PBE run on orthorhombic FeNi₃ (space group Cmmm, orthorhombic) finished: net moment per formula unit = 4.56 μB
r²SCAN run on rhombohedral MgRhF₆ (space group R3̄, rhombohedral) finished: magnetic moment per formula unit = 1.00 μB
r2SCAN+rVV10 run on triclinic Y₆PtBr₁₀ (space group P1̄, triclinic) finished: magnetic moment = 0.00 μB per formula unit
r²SCAN run on tetragonal Y₈Ge₅Se (space group I4̄, tetragonal) finished: magnetic moment = 1.96 μB per formula unit
WC run on MnCoNi2B2 (space group Fmm2) (remark: another spin order may be lower) finished: total magnetic moment per formula unit = 2.82 μB
r²SCAN run on hexagonal SrCu₄Al₆ (space group P6̄m2, hexagonal) finished: net magnetic moment = 0.00 μB per formula unit
r2SCAN+rVV10 run on half-Heusler ScPdBi finished: magnetic moment per formula unit = 0.00 μB
PBE run on rhombohedral HfCo₃B₂ (space group R3̄m, rhombohedral) finished: magnetic moment = 0.00 μB per formula unit
r²SCAN run on rhombohedral Re₆Co₆As (space group R3̄m, rhombohedral) finished: total magnetic moment = 8.20 μB per formula unit
r²SCAN run on tetragonal TiVMnN (space group I4mm, tetragonal) finished: net moment per formula unit = 0.7 μB
r²SCAN run on orthorhombic C2S (space group Imma, orthorhombic) finished: M_tot = 0.00 μB per formula unit
B3LYP run on A15 Cr₃Ir finished: magnetic moment per formula unit = 0.11 μB
N12 run on tetragonal TiCoIrCu (space group P4₂22, tetragonal) finished: net moment per formula unit = 0.44 μB
r2SCAN+rVV10 run on Ruddlesden-Popper Sr₃Fe₂O₆ (space group I4/mmm, tetragonal) finished: total spin moment = 0.00 μB per formula unit
PBEsol run on orthorhombic MnIrCoNi₅ (space group Pmmm, orthorhombic) (remark: another spin order may be lower) finished: total spin moment = 8.18 μB/formula unit
r²SCAN run on tetragonal SrEuTl₂ (space group P4/mmm, tetragonal) finished: net moment per formula unit = 0.00 μB